Simulation summary

GGA-PBEsol gives SnCdPbS3 (P3m1) (ε_biax = -1.5% in the (0001) plane) a cell volume per atom of 22.7 Å3/atom.

r²SCAN predicts that GaScLa (Cmcm) has a cell volume per atom of 27.2 Å3/atom.